Computed values

PBEsol predicts that NiRh$_2$ (Immm, #71) has a bulk modulus K of 274 GPa.
PBEsol predicts that Sn$_2$SrAs$_2$ (R-3m, #166) has a bulk modulus K of 48 GPa.
r2SCAN gives GaPtNd (Pnma, #62) a bulk modulus K of 110 GPa.
r2SCAN predicts that AuPt$_2$PdSc$_4$ (R-3m, #166) has a bulk modulus K of 133 GPa.
r2SCAN predicts that Hf$_3$N$_4$ (hafnium(IV) nitride) (C2/m, #12) has a bulk modulus K of 208 GPa. Experimentally, Hf3N4 (phase not stated) has a bulk modulus of 227 GPa.
EAM (force field) predicts that Ni$_4$PtCo$_2$Fe (Pmmm, #47) has a bulk modulus K of 182 GPa.
HSEsol gives Ga$_3$Ag$_4$MgCa$_2$ (P-4m2, #115) a bulk modulus K of 61 GPa.
r2SCAN predicts that WCdBa$_2$O$_6$ (I4/m, #87) has a bulk modulus K of 133 GPa.
r²SCAN+rVV10 predicts that Al$_2$Cu$_2$Te$_3$Se (C2, #5) has a bulk modulus K of 62 GPa.
SevenNet-0 (machine-learned potential) gives KPO3 (R3m) a bulk modulus K of 11 GPa.
r²SCAN+rVV10 predicts that Ga$_2$Ni$_3$Ca (P6/mmm, #191) has a bulk modulus K of 124 GPa.
r2SCAN gives RhCa$_4$ (I4$_1$/amd, #141) a bulk modulus K of 27 GPa.
MACE-MPA-0 (machine-learned potential) predicts that RuCu8 (I4/mmm) has a bulk modulus K of 145 GPa.
PET-MAD-S 1.6 (machine-learned potential) predicts that BaRbF$_3$ (R3c, #161) has a bulk modulus K of 30 GPa.
r2SCAN gives InTa$_5$ (Cmmm, #65) a bulk modulus K of 181 GPa.
r2SCAN predicts that AlGaCu$_2$Te$_2$S$_2$ (C2, #5) has a bulk modulus K of 67 GPa.